Crystal, Space group, Theory, Remark, Theoretical energy gap [eV]
monoclinic CdHg5S3Se3, #8, B3LYP, "doubtful: the run may have ended in a false, metastable or unconverged electronic or spin state", 0.41
rhombohedral Ba2BiSbO6, -, HSE, -, 2.86